compound	space group	case	functional	calculated energy band gap [eV]	expt.
Co2Ga3Y2	C2/m	-	r2SCAN	0.00	-
CoGeIrSi	Pmn21	in the IrPdGeSi lattice	HISS+SOC	0.00	-
Mg2PbS2Se2Sn	Cm	+2% axial strain along [001] at fixed cross-section	WC	1.00	-
HfLi2	P6/mmm	-	HSE06	0.00	-
Li2SiO3 (lithium metasilicate)	Cmc21	-	r²SCAN0	8.48	-
AlAs3Ga3P	Pmm2	+1.5% [010] uniaxial strain	HSE06	1.76	-
reidite (ZrSiO4)	I41/a	+0.75% biaxial strain in the (110) plane	PBEsol	4.19	unstrained ZrSiO4 (body-centred tetragonal, I41/amd): band gap 6.5 eV (approximate experimental value)
PdSb2Zr	-	slab cut parallel to the (100) plane, around 8 Å in thickness, indices relative to the ordered structure's axes, outermost Sb exchanged for Bi	r2SCAN	0.00	-